DFT results

r²SCAN+U run on K5Np3O12 (#189) finished: largest spin moment within a sphere = 0.67 μB
r2SCAN run on V3B4 (#71) finished: elastic constant (C11) = 669 GPa, elastic constant (C12) = 144 GPa, elastic constant (C13) = 99.3 GPa, elastic constant (C22) = 518 GPa, elastic constant (C23) = 145 GPa, elastic constant (C33) = 679 GPa
r²SCAN+rVV10 run on Si (110) grown on CuGaSe2 (110) (remark: this method missed its lab check) finished: conduction offset (film less substrate) = 0.10 eV
r2SCAN run on Mn2CoSn (#44) finished: field gradient Vzz (Co) = -2.79 ×10²¹ V/m², field gradient's asymmetry (Co) = 0.78, quadrupole coupling size (Co) = 28.3 MHz, highest NQR line (Co) = 5.67 MHz, field gradient Vzz (Sn) = -4.49 ×10²¹ V/m², field gradient's asymmetry (Sn) = 0.30
r2SCAN run on BaRuInGa2 (#123) finished: field gradient Vzz (Ba) = -0.12 ×10²¹ V/m², field gradient's asymmetry (Ba) = 0.00, quadrupole coupling size (Ba) = 0.704 MHz, highest NQR line (Ba) = 0.352 MHz, field gradient Vzz (Ru) = 0.41 ×10²¹ V/m², field gradient's asymmetry (Ru) = 0.00
r2SCAN run on La2Ag3Au (Pmm2) finished: mean Bader charge (La) = 1.53 e, mean Bader charge (Ag) = -0.65 e, mean Bader charge (Au) = -1.10 e
r2SCAN run on MgAlF5 (#71) finished: volume = 11.3 Å³ per atom
r²SCAN+U run on LiCoInF6 (#102) finished: bulk modulus = 77 GPa